First-principles data

formula	space group	theory	remark	result
ZnPdRuBa2	#44	SOGGA11	-	cell volume V 261.1 Å³; number of formula units Z 2
NiCoRu6	#200	DFT (r2SCAN)	-	volume of the conventional unit cell (Z = 1) 105.7 Å³
AlPd8V2	#12	DFT (r2SCAN)	-	volume of the conventional unit cell (22 atoms) 321.2 Å³
MgSi2P2Cl2	#166	r²SCAN+rVV10	-	unit cell volume (hexagonal axes) 890.8 Å³; number of formula units Z 6
PuBiK2O6	#225	DFT (r2SCAN)	-	unit-cell volume (40 atoms) 637.6 Å³
MnNaSbO4	#95	PBE+U	-	cell volume (Z = 4) 368.2 Å³
Al2InPd3Y3	#38	DFT (r2SCAN)	-	cell volume (Z = 2) 369.5 Å³; volume per atom 20.53 Å³
Mg2SiS4	#227	PET-OMAD-S+D3(BJ) (machine-learned potential)	-	unit cell volume 1009 Å³; number of formula units Z 8; volume per atom 18.01 Å³
Li3Ti3Ir3SnSi2	Imm2	DFT-PBEsol	-	unit-cell volume 329.9 Å³; number of atoms in the cell 24
Ti3Ir	Immm	r²SCAN+rVV10	-	unit cell volume (8 atoms) 123.5 Å³
FeMn5Ge2	#38	PET-OMat-S (machine-learned potential)	-	conventional cell volume (16 atoms) 194.4 Å³
MoSbF6	#148	hybrid DFT (HSE06)	doubtful: it relaxed to a cell whose proportions differ from the given one's by over 8%	unit cell volume (hexagonal axes, Z = 3) 433.4 Å³; volume per atom 18.06 Å³
Ga2Se2S	R3m	r²SCAN+rVV10	-	unit cell volume (hexagonal axes, Z = 3) 331.2 Å³
PbNaI3	#221	DFT-PBE	-	volume of the unit cell 256.3 Å³; number of formula units Z 1
PtCu3	Pm-3m	PET-OMat-S (machine-learned potential)	-	cell volume V 51.35 Å³; number of formula units Z 1
Mg3Au4Zn	P4/mmm	GAM	-	cell volume V 146.2 Å³; number of atoms in the cell 8
Zn2PdLaSi	#44	TM	-	cell volume V (10 atoms) 183.4 Å³
SnRuMg	#47	HISS	-	unit-cell volume 59.83 Å³; number of formula units Z 1
Ba4Se2H2F8	#2	r²SCAN+rVV10	-	volume of the unit cell (Z = 1) 303.5 Å³
ZnMgO2	#115	DFT-PBE	-	cell volume V 49.08 Å³; number of atoms in the cell 4
TlICl	#139	r²SCAN+rVV10	-	cell volume 428.3 Å³; number of formula units Z 4; volume per atom 35.69 Å³
GaIn7O12	#15	DFT (r2SCAN)	-	conventional cell volume 1014 Å³; number of atoms in the cell 80
Zr3Te2Se	#155	DFT (r2SCAN)	-	volume of the conventional unit cell (hexagonal axes, 18 atoms) 412.9 Å³; volume per atom 22.94 Å³
SrO2	Immm	hybrid DFT (HSE06)	-	cell volume (6 atoms) 91.90 Å³
Sn3Ca4As5	#8	DFT (r2SCAN)	-	cell volume (Z = 2) 601.5 Å³
AlCd2NaS4	#121	DFT (r2SCAN)	-	cell volume (Z = 2) 384.1 Å³
hexagonal-diamond Ge	P63/mmc	PET-OMAD-S (machine-learned potential)	-	unit cell volume 91.07 Å³; number of atoms in the cell 4
ZrAl4SiO10	#38	DFT-PBEsol	-	conventional cell volume (Z = 2) 326.6 Å³
K2MgGeSe3S	Cm	r²SCAN+rVV10	-	unit cell volume (Z = 2) 411.3 Å³
Sn4Cd3S3Se4	#160	DFT (r2SCAN)	-	unit-cell volume (hexagonal axes) 1019 Å³; number of formula units Z 3
MgHg4S5	P63mc	SevenNet-0+D3(BJ) (machine-learned potential)	-	unit cell volume 505.2 Å³; number of formula units Z 2
CrF3	#167	DFT (LDA)	-	unit cell volume (hexagonal axes) 249.6 Å³; number of formula units Z 6